{"compound": "beta-Li3PO4", "space_group": "#31", "system": "temperature: 300", "method": "r2SCAN", "r2SCAN Boltzmann-transport lattice thermal conductivity κl along the best-conducting direction at room temperature [W m-1 K-1]": 19.83, "isotope-pure κph at room temperature, averaged over directions (BTE, r2SCAN) [W m-1 K-1]": 16.63, "relative weight of four-phonon processes in the scattering of heat-conducting phonons at room temperature (r2SCAN Boltzmann transport) [%]": 6, "Λ50 at room temperature (phonon BTE, r2SCAN) [nm]": 52.5}
{"compound": "CdGe(PO4)2", "space_group": "#12", "system": "temperature: 300", "method": "r2SCAN", "r2SCAN Boltzmann-transport lattice thermal conductivity κl along the best-conducting direction at room temperature [W m-1 K-1]": 6.23, "isotope-pure κph at room temperature, averaged over directions (BTE, r2SCAN) [W m-1 K-1]": 4.03, "mean fractional phonon linewidth at room temperature from r²SCAN Boltzmann transport calculations [%]": 2.4, "Λ50 at room temperature (phonon BTE, r2SCAN) [nm]": 6.4}
{"compound": "Fr4CdP2", "space_group": "#166", "system": "temperature: 300", "method": "r²SCAN+rVV10", "r2SCAN Boltzmann-transport lattice thermal conductivity κl along the best-conducting direction at room temperature [W m-1 K-1]": 0.58, "r2SCAN BTE phonon thermal conductivity κph in the direction of poorest heat conduction at room temperature [W m-1 K-1]": 0.46, "anisotropy factor κ_lat(max)/κ_lat(min) at room temperature from the BTE with the r2SCAN meta-GGA": 1.26, "isotope-pure κph at room temperature, averaged over directions (BTE, r2SCAN) [W m-1 K-1]": 0.54, "mean fractional phonon linewidth at room temperature from r²SCAN Boltzmann transport calculations [%]": 4.9, "coherence fraction κC/(κP + κC) at room temperature from r2SCAN BTE calculations [%]": 12}
{"compound": "Mg2NbBO6", "space_group": "#62", "system": "temperature: 300, grain: 20", "method": "r2SCAN", "r2SCAN Boltzmann-transport lattice thermal conductivity κl along the best-conducting direction at room temperature [W m-1 K-1]": 8.79, "isotope-pure κph at room temperature, averaged over directions (BTE, r2SCAN) [W m-1 K-1]": 7.93, "relative weight of four-phonon processes in the scattering of heat-conducting phonons at room temperature (r2SCAN Boltzmann transport) [%]": 3, "Λ50 at room temperature (phonon BTE, r2SCAN) [nm]": 42.1}
{"compound": "TaFeAs", "space_group": "#216", "system": "temperature: 300", "method": "r2SCAN", "r2SCAN Boltzmann-transport lattice thermal conductivity κl along the best-conducting direction at room temperature [W m-1 K-1]": 27.62, "r2SCAN BTE phonon thermal conductivity κph in the direction of poorest heat conduction at room temperature [W m-1 K-1]": 27.62, "anisotropy factor κ_lat(max)/κ_lat(min) at room temperature from the BTE with the r2SCAN meta-GGA": 1.00, "isotope-pure κph at room temperature, averaged over directions (BTE, r2SCAN) [W m-1 K-1]": 27.66, "mean fractional phonon linewidth at room temperature from r²SCAN Boltzmann transport calculations [%]": 0.5, "coherence fraction κC/(κP + κC) at room temperature from r2SCAN BTE calculations [%]": 0.0}
{"compound": "SrZn2As2", "space_group": "#164", "system": "temperature: 300, grain: 50", "method": "r2SCAN", "r2SCAN Boltzmann-transport lattice thermal conductivity κl along the best-conducting direction at room temperature [W m-1 K-1]": 5.77, "isotope-pure κph at room temperature, averaged over directions (BTE, r2SCAN) [W m-1 K-1]": 5.00, "relative weight of four-phonon processes in the scattering of heat-conducting phonons at room temperature (r2SCAN Boltzmann transport) [%]": 7, "Λ50 at room temperature (phonon BTE, r2SCAN) [nm]": 45.5, "fraction of bulk lattice thermal conductivity retained at a grain size of 50 nm at room temperature (r2SCAN) [%]": 55}
{"compound": "LaWN3", "space_group": "#33", "system": "temperature: 300", "method": "r2SCAN", "r2SCAN Boltzmann-transport lattice thermal conductivity κl along the best-conducting direction at room temperature [W m-1 K-1]": 5.92, "isotope-pure κph at room temperature, averaged over directions (BTE, r2SCAN) [W m-1 K-1]": 5.13, "r2SCAN average phonon linewidth-to-frequency ratio at room temperature [%]": 1.9, "relative coherence contribution to the lattice thermal conductivity at room temperature (r2SCAN) [%]": 10, "relative weight of four-phonon processes in the scattering of heat-conducting phonons at room temperature (r2SCAN Boltzmann transport) [%]": 5, "Λ50 at room temperature (phonon BTE, r2SCAN) [nm]": 12.3}
{"compound": "LiRhGeO4", "space_group": "Imma", "method": "r2SCAN", "r2SCAN Boltzmann-transport lattice thermal conductivity κl along the best-conducting direction at room temperature [W m-1 K-1]": 29.48, "Λ50 at room temperature (phonon BTE, r2SCAN) [nm]": 138.5, "isotope-pure κph at room temperature, averaged over directions (BTE, r2SCAN) [W m-1 K-1]": 29.47, "relative weight of four-phonon processes in the scattering of heat-conducting phonons at room temperature (r2SCAN Boltzmann transport) [%]": 3}
{"compound": "RaV2N4", "space_group": "#139", "system": "temperature: 300", "method": "r2SCAN", "r2SCAN Boltzmann-transport lattice thermal conductivity κl along the best-conducting direction at room temperature [W m-1 K-1]": 7.09, "r2SCAN phonon thermal conductivity κph in the direction of poorest heat conduction at room temperature [W m-1 K-1]": 2.69, "r2SCAN anisotropy ratio (max/min) of the lattice thermal conductivity κL at room temperature": 2.6, "isotope-pure κph at room temperature, averaged over directions (BTE, r2SCAN) [W m-1 K-1]": 5.63, "r2SCAN average phonon linewidth-to-frequency ratio at room temperature [%]": 3.3, "coherence fraction κC/(κP + κC) at room temperature from r2SCAN BTE calculations [%]": 5}
{"compound": "RbGaSe2", "space_group": "#15", "system": "temperature: 300", "method": "r2SCAN", "r2SCAN Boltzmann-transport lattice thermal conductivity κl along the best-conducting direction at room temperature [W m-1 K-1]": 1.47, "isotope-pure κph at room temperature, averaged over directions (BTE, r2SCAN) [W m-1 K-1]": 0.67, "relative weight of four-phonon processes in the scattering of heat-conducting phonons at room temperature (r2SCAN Boltzmann transport) [%]": 25, "Λ50 at room temperature (phonon BTE, r2SCAN) [nm]": 3.6}
{"compound": "IrAsTe", "space_group": "#31", "system": "temperature: 300", "method": "r2SCAN", "r2SCAN Boltzmann-transport lattice thermal conductivity κl along the best-conducting direction at room temperature [W m-1 K-1]": 34.59, "r2SCAN BTE phonon thermal conductivity κph in the direction of poorest heat conduction at room temperature [W m-1 K-1]": 23.99, "anisotropy factor κ_lat(max)/κ_lat(min) at room temperature from the BTE with the r2SCAN meta-GGA": 1.44, "isotope-pure κph at room temperature, averaged over directions (BTE, r2SCAN) [W m-1 K-1]": 28.92, "mean fractional phonon linewidth at room temperature from r²SCAN Boltzmann transport calculations [%]": 0.2, "coherence fraction κC/(κP + κC) at room temperature from r2SCAN BTE calculations [%]": 0.0}
{"compound": "Rb2Al2O(BO3)2", "space_group": "#149", "system": "temperature: 300", "method": "r2SCAN", "r2SCAN Boltzmann-transport lattice thermal conductivity κl along the best-conducting direction at room temperature [W m-1 K-1]": 1.12, "isotope-pure κph at room temperature, averaged over directions (BTE, r2SCAN) [W m-1 K-1]": 0.99, "relative weight of four-phonon processes in the scattering of heat-conducting phonons at room temperature (r2SCAN Boltzmann transport) [%]": 29, "Λ50 at room temperature (phonon BTE, r2SCAN) [nm]": 1.2}